{"formula": "RuPt2Au", "sg": "R-3m", "xc": "r2SCAN", "volume of the conventional unit cell (hexagonal axes) [Å³]": 184.6, "number of atoms in the cell": 12, "volume per atom [Å³]": 15.38}
{"formula": "WZ gallium(III) arsenide", "xc": "r2SCAN", "volume of the unit cell (Z = 2) [Å³]": 90.99}
{"formula": "hexagonal close-packed lithium metal", "xc": "PBE+D3", "volume of the unit cell [Å³]": 37.76, "number of atoms in the cell": 2, "volume per atom [Å³]": 18.88}
{"formula": "Mg2TeSe", "sg": "P4/mmm", "xc": "MS1", "volume of the conventional unit cell [Å³]": 94.38, "number of formula units Z": 1}
{"formula": "Na3Au2I", "sg": "P4/mmm", "xc": "SevenNet-0 (machine-learned potential)", "volume of the unit cell [Å³]": 160.2, "number of formula units Z": 1}
{"formula": "Nb2V5Cu3", "sg": "Pmm2", "xc": "r2SCAN", "unit-cell volume [Å³]": 1115, "number of atoms in the cell": 80}
{"formula": "AuSnBi", "sg": "F-43m", "xc": "rSCAN", "unit cell volume (Z = 4) [Å³]": 328.5}
{"formula": "CaAl2Bi2", "sg": "R-3m", "xc": "PBEsol", "unit cell volume (hexagonal axes) [Å³]": 448.2, "number of formula units Z": 3}
{"formula": "Hf2VTe6", "sg": "C2/m", "xc": "r²SCAN+D3(BJ)", "unit cell volume [Å³]": 537.0, "number of formula units Z": 2}
{"formula": "PdNiAs", "sg": "P-62m", "xc": "HSE06", "conventional cell volume (Z = 3) [Å³]": 121.7}
{"formula": "W2Ir2PtB5", "sg": "Imm2", "xc": "r2SCAN", "cell volume (20 atoms) [Å³]": 215.4}
{"formula": "Sr3Hf2TaO9", "sg": "P-3m1", "xc": "revPBE", "unit cell volume (Z = 1) [Å³]": 213.4}